Simulation summary

r2SCAN meta-GGA gives Mg5Ga2Se8 (P2) a unit-cell volume of 389.8 Å³, a number of atoms in the cell of 15 and a volume per atom of 25.99 Å³.
PBEsol+U predicts that zincblende ZnTe has a unit cell volume (Z = 4) of 224.6 Å³ and a volume per atom of 28.07 Å³.
HSE06 hybrid DFT predicts that Li2CuN (Cmcm) has a unit cell volume (Z = 4) of 169.6 Å³ and a volume per atom of 10.60 Å³.
r2SCAN meta-GGA gives InGa2PAs2 (I-4m2) a unit cell volume (Z = 2) of 283.9 Å³ and a volume per atom of 23.66 Å³.